Simulation summary

dicobalt arsenide (Co2As) (Amm2) by r²SCAN -> crystallographic density Dx 8.81 g/cm³, decomposition energy (negative if stable) 136 meV atom⁻¹, E_coh per atom 4.11 eV per atom, DOS at the Fermi level 0.60 per eV per atom [lab value: Co2As (phase not stated): density 8.28 g/cm³]